CaSe2 [I4/mcm] by r2SCAN -> Se 4p electron count per atom (filled states) 4.7, band center ε_4p − E_VBM of occupied Se states -3.35 eV
Al6Ni6Ti [Immm] by r2SCAN -> principal component of the electric field gradient at the titanium site -2.89 ×10²¹ V/m², η of the EFG at Ti 0.15, size of the Ti NMR quadrupolar coupling C_Q 17.2 MHz, max. NQR freq. (Ti) 3.69 MHz
NpRb2Cl4F2 [C2/m] by r2SCAN+rVV10 -> b-axis hole effective mass 21 m_e, m_h* along c 29 m_e
PdGa3 [Cmcm], (100) surface, 6.8 Å film by PET-MAD-S 1.6 (machine-learned potential) -> surface energy per unit area 0.92 J/m^2
ZnCu2GeTeS3(010) surface [Cm], outermost layer Cu, subsurface S, from the bulk band edges by HSE06 -> E_vac − E_VBM 5.95 eV
SnMgSb2 [I-42d], Li atom occupying a Mg lattice site (Li_Mg), Δμ at the growth limit of lowest defect ΔH_f by r2SCAN+rVV10 with HSE06 band edges -> midgap formation energy 0.68 eV
C14H14CoO7 [C2/c] by r2SCAN+rVV10 -> m_h* along c 3.2 m_e
CrInSeF2 [P4/mmm] by r2SCAN -> interband part of Im ε(ω) at a photon energy of 3 eV 2.9, interband part of Im ε(ω) at a photon energy of 5 eV 2.3
SnPb3Te4 [P4/mmm] by GW (G0W0 from r2SCAN) -> theoretical minimum direct energy gap 0.71 eV, QP renormalization factor Z_VBM 0.78, renormalisation factor Z at the conduction-band minimum 0.78
VSc2O5 [Pna21] by HSE06 -> theoretical minimum direct energy gap 2.56 eV
Mo2TiSr3O9 [C2] by r2SCAN+U -> elastic tensor component C44 107 GPa, elastic tensor component C55 113 GPa, elastic tensor component C66 92.9 GPa, elastic tensor component C15 28.1 GPa, elastic tensor component C25 -22.1 GPa, elastic tensor component C35 4.5 GPa
t-Te, Te interstitial (Te_i) by r2SCAN+rVV10 with HSE06 band edges -> ZPL (h⁺ capture at q = +1) 0.39 eV, Franck-Condon shift d_FC for capture of a hole by a center of charge +1 0.25 eV
KSnAsTe3 [P21/m], 119Sn Mössbauer spectrum by r2SCAN+rVV10 -> isomer shift at Sn nuclei (CaSnO3 or SnO2 standard) 2.76 mm/s, QS(Sn) 0.77 mm/s, principal component of the electric field gradient at the tin site -9.19 ×10²¹ V/m², η of the EFG at Sn 0.25
Ba2BiTaO6 [R-3], +2% biaxial strain in the (10-10) plane by r2SCAN -> volume per atom 16.0 Å3/atom
zincblende GaN [F-43m] by a thermal average over PBEsol's bands (fitted to HSE06's, with spin-orbit coupling) -> hole conductivity effective mass (HSE06 bands) 0.992 m_e
BiPtRh2O6 [Cmmm] by r2SCAN -> shear elastic modulus 81 GPa, Young's modulus of elasticity 215 GPa
VNb3Se8 [P-6m2] by rVV10 -> volume per atom 22.2 Å3/atom
GaCuNiRu [F-43m] by vdW-DF2 -> lowest optical phonon frequency at Γ (imaginary shown as negative) 144.9 cm^-1
amorphous Y32Si28Mg27Al13 oxide by a learned potential -> mass density 3.676 g/cc, atomic number density 78.699 atoms/nm³, cation coordination number (average) 5.128
Ba11InSb9 [Iba2] by r2SCAN+rVV10 -> distance to the convex hull 0.0 meV atom⁻¹, cohesive energy 3.76 eV/atom, ρ 5.48 g/cc, energy of formation including the spin-orbit interaction -1.276 eV/atom
Ti3NbIn2C2 [P3m1] by r2SCAN -> volume per atom 15.2 Å3/atom
Zn5Pt4Ba2 [Fmmm] by r2SCAN -> maximum ρλ over the transport axes 53.2 ×10⁻¹⁶ Ω m²
AgBr3 [R-3m] by r2SCAN+rVV10 -> hole eff. mass (ab plane) 1.3 m_e, m_h* along c 0.92 m_e
Ti3Mg2O8 [P63mc], Mn atom occupying a Mg lattice site (Mn_Mg), on the 2b lattice site, (x, y, z) = (1/3, 2/3, 0.39) by r2SCAN with HSE06 band edges -> ZPL (h⁺ capture at q = +1) 2.92 eV, Franck-Condon shift d_FC for capture of a hole by a center of charge +1 1.22 eV, average phonon energy ⟨ħω⟩ for hole trapping at a defect of charge +1 65 meV, lower bound to the Huang-Rhys S factor for hole capture at a centre in charge state +1 18.8, classical barrier ΔE_b for non-radiative hole capture in the +1 charge state 0.59 eV, peak emission energy E_em for hole capture at charge +1 (if radiative) 1.70 eV